Computed values

Q: What does r2SCAN with HSE06 band edges give for a C dopant on a P site in ZnSnP14 in #62 (Wyckoff position 8d at (0.02, 0.58, 0.85), chemical potential limit that minimizes the defect formation energy)?
A: The formation energy for EF in the middle of the band gap is 1.86 eV.

Q: What does r2SCAN with HSE06 band edges give for the H interstitial in SrAl4O7 in #15 (at the chemical potential limit most favorable to the defect)?
A: The formation energy for EF in the middle of the band gap is 1.11 eV.